Simulation summary

revTPSS predicts that BaAl2HfO6 [P4/mmm, No. 123] has a cell volume of 104.4 Å³, a number of formula units Z of 1 and a volume per atom of 10.44 Å³.
GGA-PBEsol gives SiZr3SnO10 [R3m] a cell volume (hexagonal axes, 45 atoms) of 463.6 Å³ and a volume per atom of 10.30 Å³.
EAM (force field) predicts that FePt3 [P4/mmm, No. 123] has a cell volume (4 atoms) of 55.68 Å³.
PBE+U gives Cs3CrO3 [P213] a cell volume of 814.5 Å³ and a number of formula units Z of 4.
r2SCAN meta-GGA predicts that LaRh [Cmcm, No. 63] has a cell volume (8 atoms) of 188.8 Å³ and a volume per atom of 23.60 Å³.
r2SCAN meta-GGA predicts that Hf3GeN [Cmcm] has a cell volume (20 atoms) of 322.4 Å³ and a volume per atom of 16.12 Å³.
PBE+U predicts that Gd2Ru2Ga [Cmce] has a cell volume of 414.6 Å³ and a number of formula units Z of 4.
PET-MAD-S 1.6 (machine-learned potential) gives PbSi3C2Ge2 [Pm, No. 6] (remark: doubtful: it relaxed to a cell whose proportions differ from the given one's by over 8%) a cell volume of 272.8 Å³ and a number of atoms in the cell of 16.
MACE-MPA-0 (machine-learned potential) predicts that Co3N [P6322] has a cell volume (8 atoms) of 75.35 Å³ and a volume per atom of 9.419 Å³.
GGA-PBEsol predicts that alpha-LiFeO2-type lithium indium oxide has a cell volume of 174.5 Å³ and a number of atoms in the cell of 16.
AFQMC gives cubic calcium zirconium oxide [Pm-3m, No. 221] a cell volume of 68.99 Å³ and a number of atoms in the cell of 5.
r2SCAN meta-GGA gives LiBa16Ag7Sc8O32 [I4/mmm, No. 139] a cell volume of 2277 Å³, a number of atoms in the cell of 128 and a volume per atom of 17.79 Å³.